Mn3AuN (Pm-3m) / r2SCAN + spin-orbit coupling / mL(Mn) with spins along the a direction: 0.007 μB / mL(Au) with spins along the a direction: 0.075 μB / mL(N) with spins along the a direction: -0.003 μB
Zn3Ta2O8 (C2/c) / r2SCAN shifted to the HSE06 gap / principal refractive index at 589 nm (axis inclined 44° to c): 2.01 / refractive index n at 18° from [100] (λ = 589 nm): 2.03 / index of refraction for b-polarized light (589 nm): 2.04